Calculated properties

Ca12Au6Al in Im-3
functional: r²SCAN
absorption cross section per particle volume (C_abs/V) for a small sphere immersed in water, 400 to 700 nm: 39 μm²/μm³
absorption cross section per particle volume (C_abs/V) for a small sphere immersed in water, 700 to 1350 nm: 6.9 μm²/μm³

Ba2Mg12Ag5 in R-3m
functional: r²SCAN
absorption cross section per particle volume (C_abs/V) for a small sphere immersed in water, 400 to 700 nm: 19 μm²/μm³
absorption cross section per particle volume (C_abs/V) for a small sphere immersed in water, 700 to 1350 nm: 3.8 μm²/μm³

Sc4Ge3 in I-43d
functional: r²SCAN
absorption cross section per particle volume (C_abs/V) for a small sphere immersed in water, 400 to 700 nm: 15 μm²/μm³
absorption cross section per particle volume (C_abs/V) for a small sphere immersed in water, 700 to 1350 nm: 4.6 μm²/μm³

Mg3NiGa3 in C2/m
functional: r²SCAN
absorption cross section per particle volume (C_abs/V) for a small sphere immersed in water, 400 to 700 nm: 13 μm²/μm³
absorption cross section per particle volume (C_abs/V) for a small sphere immersed in water, 700 to 1350 nm: 4.3 μm²/μm³

Ba2Mg5Zn12 in R-3m
functional: r²SCAN
absorption cross section per particle volume (C_abs/V) for a small sphere immersed in water, 400 to 700 nm: 13 μm²/μm³
absorption cross section per particle volume (C_abs/V) for a small sphere immersed in water, 700 to 1350 nm: 2.8 μm²/μm³

NiRhCu2 in C2/m
functional: r²SCAN
absorption cross section per particle volume (C_abs/V) for a small sphere immersed in water, 400 to 700 nm: 16 μm²/μm³
absorption cross section per particle volume (C_abs/V) for a small sphere immersed in water, 700 to 1350 nm: 3.5 μm²/μm³

Y2NiAlSi in Imm2
functional: r²SCAN
absorption cross section per particle volume (C_abs/V) for a small sphere immersed in water, 400 to 700 nm: 19 μm²/μm³
absorption cross section per particle volume (C_abs/V) for a small sphere immersed in water, 700 to 1350 nm: 4.9 μm²/μm³

La4SnAs2Se in P2/m
functional: r2SCAN+rVV10
absorption cross section per particle volume (C_abs/V) for a small sphere immersed in water, 400 to 700 nm: 13 μm²/μm³
absorption cross section per particle volume (C_abs/V) for a small sphere immersed in water, 700 to 1350 nm: 8.2 μm²/μm³

Cu2Au5Si in Cmcm
functional: r²SCAN
absorption cross section per particle volume (C_abs/V) for a small sphere immersed in water, 400 to 700 nm: 20 μm²/μm³
absorption cross section per particle volume (C_abs/V) for a small sphere immersed in water, 700 to 1350 nm: 3.3 μm²/μm³

TiRhPd2 in P4/mmm
functional: r²SCAN
absorption cross section per particle volume (C_abs/V) for a small sphere immersed in water, 400 to 700 nm: 7.8 μm²/μm³
absorption cross section per particle volume (C_abs/V) for a small sphere immersed in water, 700 to 1350 nm: 2.3 μm²/μm³

Sc2AlSi in Amm2
functional: r²SCAN
absorption cross section per particle volume (C_abs/V) for a small sphere immersed in water, 400 to 700 nm: 16 μm²/μm³
absorption cross section per particle volume (C_abs/V) for a small sphere immersed in water, 700 to 1350 nm: 7.4 μm²/μm³

Pd2B in Pnnm
functional: r²SCAN
absorption cross section per particle volume (C_abs/V) for a small sphere immersed in water, 400 to 700 nm: 17 μm²/μm³
absorption cross section per particle volume (C_abs/V) for a small sphere immersed in water, 700 to 1350 nm: 8.2 μm²/μm³

MgZr2TiN in P4/mmm
functional: r²SCAN
absorption cross section per particle volume (C_abs/V) for a small sphere immersed in water, 400 to 700 nm: 14 μm²/μm³
absorption cross section per particle volume (C_abs/V) for a small sphere immersed in water, 700 to 1350 nm: 5.5 μm²/μm³

Ni5PtZn2 in Cmmm
functional: r²SCAN
absorption cross section per particle volume (C_abs/V) for a small sphere immersed in water, 400 to 700 nm: 18 μm²/μm³
absorption cross section per particle volume (C_abs/V) for a small sphere immersed in water, 700 to 1350 nm: 3.8 μm²/μm³

Pd5Al2Si in Pbam
functional: r²SCAN
absorption cross section per particle volume (C_abs/V) for a small sphere immersed in water, 400 to 700 nm: 23 μm²/μm³
absorption cross section per particle volume (C_abs/V) for a small sphere immersed in water, 700 to 1350 nm: 5.5 μm²/μm³

ScMoGe in P4/nmm
functional: r²SCAN
absorption cross section per particle volume (C_abs/V) for a small sphere immersed in water, 400 to 700 nm: 13 μm²/μm³
absorption cross section per particle volume (C_abs/V) for a small sphere immersed in water, 700 to 1350 nm: 4.3 μm²/μm³